First-principles data

Ag2BiAsTe4 (space group #10) | r2SCAN+rVV10 | energy above hull 43 meV/atom | cohesive energy 2.82 eV/atom | states at Fermi level 0.18 per eV per atom | unenhanced Sommerfeld coefficient 3.28 mJ/(mol K²) | density 7.71 g/cm³ | formation energy with spin-orbit coupling -0.048 eV/atom
Rb3Ba2CeO6 (space group C2/m) | r²SCAN | energy above hull 44 meV/atom | cohesive energy 4.63 eV/atom | states at Fermi level 0.81 per eV per atom | unenhanced Sommerfeld coefficient 23.0 mJ/(mol K²) | density 5.13 g/cm³
YZrN2 (space group #123) | r²SCAN | energy above hull 59 meV/atom | cohesive energy 6.76 eV/atom | states at Fermi level 0.21 per eV per atom | unenhanced Sommerfeld coefficient 2.04 mJ/(mol K²) | density 6.55 g/cm³
V6Mn5Ni (space group #71) | r²SCAN | energy above hull 46 meV/atom | cohesive energy 4.24 eV/atom | states at Fermi level 0.63 per eV per atom | unenhanced Sommerfeld coefficient 17.8 mJ/(mol K²) | density 6.79 g/cm³